First-principles data

Within GGA-PBE, In2Au3Sb5 [R3m] is found to have a unit-cell volume (hexagonal axes, 30 atoms) of 995.2 Å³ and a volume per atom of 33.17 Å³.